First-principles data

K2H2P2O6·H2O (P21/c)
functional: r²SCAN shifted to the HSE06 gap
refractive index in the long-wavelength limit: 1.53
electronic part of the relative permittivity (ε_el): 2.35
refractive index at 589 nm: 1.54
double refraction at long wavelengths: 0.022
birefringence at a wavelength of 589 nm: 0.021
Abbe no.: 63

MnTiV4O12 (C2)
functional: r²SCAN+U shifted to the HSE06 gap
refractive index in the long-wavelength limit: 2.16
electronic part of the relative permittivity (ε_el): 4.68
refractive index at 589 nm: 2.31
double refraction at long wavelengths: 0.089
birefringence at a wavelength of 589 nm: 0.097
direct absorption edge (α = 1 μm⁻¹): 2.48 eV